ordered Mg₀.₅Cd₀.₂₅Zn₀.₂₅Se (Amm2) / DFT-PBEsol / conventional cell volume 410.3 Å³ / number of atoms in the cell 16
NbMoSn₂S₅Se₃ (Cm) / r2SCAN+rVV10 / conventional cell volume (24 atoms) 556.1 Å³ / volume per atom 23.17 Å³
TaFeCoSi (F-43m) / DFT-PBEsol / conventional cell volume 195.5 Å³ / number of formula units Z 4
LiHfRhPb (F-43m) / DFT-r2SCAN / conventional cell volume 272.7 Å³ / number of formula units Z 4